Calculated properties

Task: estimate the r2SCAN+U+rVV10 result for a (11-1)-oriented surface of monoclinic cupric oxide in C2/c.
Answer: surface energy 1.4 J/m2

Q: What does r²SCAN give for a (001)-oriented surface of NaMnTiTe4 in Pm?
A: The surface energy is 0.2 J/m2.

Q: What does r²SCAN give for a (331)-oriented surface of C15 CaAl2 in Fd-3m?
A: The surface energy is 1.0 J/m2.

Task: estimate the HSE06 result for a (010)-oriented surface of MnFeGe in Pmmn (t_film = 5.7 Å) (remark: doubtful: it includes the strain energy of another functional's geometry).
Answer: surface energy 1.3 J/m2

Task: estimate the r²SCAN result for the (010) surface of MnO(SeO4) in C2/c (remark: perhaps lowered by a distortion).
Answer: surface energy 0.6 J/m2

Task: estimate the r2SCAN+rVV10 result for the (001) surface of B10F12 in I41/a.
Answer: surface energy 0.1 J/m2

Task: estimate the SevenNet-0 (machine-learned potential) result for a (101)-oriented surface of U2O2Te in I4/mmm (t_film = 11.1 Å).
Answer: surface energy 0.9 J/m2

Q: What does r²SCAN give for a (001)-oriented surface of Ta4CoN2 in Cmcm?
A: The surface energy is 2.5 J/m2.

Q: What does r²SCAN give for a (11-20)-oriented surface of ordered K0.8Na0.2At in R-3m (t_film = 5.0 Å)?
A: The surface energy is 0.2 J/m2.

Q: What does r²SCAN give for a (11-20)-oriented surface of C36 Laves phase HfZn2?
A: The surface energy is 1.8 J/m2.

Task: estimate the MACE-MPA-0 (machine-learned potential) result for a (11-20)-oriented surface of NaGeBiTe3 in P3m1 (t_film = 6.5 Å).
Answer: surface energy 0.4 J/m2

Q: What does PBEsol give for the (111) surface of inverse Heusler Fe2CoSi in F-43m?
A: The surface energy is 2.9 J/m2.

Task: estimate the r²SCAN result for a (112)-oriented surface of CsRbIr2Ta2O12 in Imm2.
Answer: surface energy 0.9 J/m2

Q: What does r2SCAN+rVV10 give for a (110)-oriented surface of AuInI4 in P2_1/m (remark: perhaps lowered by a distortion)?
A: The surface energy is 0.1 J/m2.

Task: estimate the r²SCAN result for the (011) surface of Cu2O3 in Fdd2 (remark: may be polar).
Answer: surface energy 0.9 J/m2

Q: What does r²SCAN give for a (0001)-oriented surface of Ba2NF in R-3m (top layer half a layer of F, then Ba)?
A: The surface energy is 0.4 J/m2.

Task: estimate the r2SCAN+rVV10 result for a (001)-oriented surface of LaCoSi in P4/nmm (top layer La, then Si).
Answer: surface energy 0.5 J/m2

Q: What does r2SCAN+rVV10 give for the (010) surface of ZnInF3 in Cmcm (ending in In over 2 F)?
A: The surface energy is 0.2 J/m2.

Q: What does r²SCAN give for a (001)-oriented surface of Cr4C3N in Fmm2 (nonmagnetic calculation)?
A: The surface energy is 3.3 J/m2.

Task: estimate the vdW-DF3-opt1 result for a (110)-oriented surface of TiNi2Cu in P4/mmm (t_film = 8.6 Å) (remark: doubtful: it includes the strain energy of another functional's geometry).
Answer: surface energy 1.9 J/m2

Task: estimate the r²SCAN result for a (001)-oriented surface of CaAg16Mg7Ge8O32 in I-4.
Answer: surface energy 1.1 J/m2

Q: What does r²SCAN give for a (100)-oriented surface of CsCl-type YbAg (top layer half a layer of Ag, then Yb)?
A: The surface energy is 1.0 J/m2.

Q: What does HSE06 give for a (100)-oriented surface of Au6CuIn2 in P4_2/mnm (t_film = 8.8 Å) (remark: doubtful: it includes the strain energy of another functional's geometry)?
A: The surface energy is 0.9 J/m2.

Q: What does r2SCAN+rVV10 give for a (-121)-oriented surface of SnGe5 in P-1?
A: The surface energy is 1.1 J/m2.

Task: estimate the r²SCAN result for a (010)-oriented surface of Ca2ZrO4 in Pbam (top layer O, then Ca).
Answer: surface energy 1.3 J/m2

Task: estimate the PET-OMat-S (machine-learned potential) result for a (100)-oriented surface of MgPbSe2 in C2/m (t_film = 16.2 Å).
Answer: surface energy 0.5 J/m2

Task: estimate the r2SCAN+rVV10 result for a (100)-oriented surface of ordered Ga1.75Al0.25Se5 in Cm.
Answer: surface energy 0.2 J/m2

Q: What does r²SCAN give for a (11-20)-oriented surface of ordered ZnSe0.5S0.5 in R3m?
A: The surface energy is 0.5 J/m2.

Task: estimate the MACE-MPA-0+D3(BJ) (machine-learned potential) result for the (010) surface of CsTlTeSe2 in C2/m (10.7 Å film).
Answer: surface energy 0.3 J/m2

Task: estimate the r2SCAN+U result for a (110)-oriented surface of ZrVO4 in C2/m (top layer O, then O and V).
Answer: surface energy 0.9 J/m2

Q: What does r²SCAN give for a (10-11)-oriented surface of Sc2ZrCo9 in R-3m?
A: The surface energy is 2.1 J/m2.

Task: estimate the r2SCAN+rVV10 result for a (311)-oriented surface of zinc-blende gallium antimonide in F-43m.
Answer: surface energy 0.8 J/m2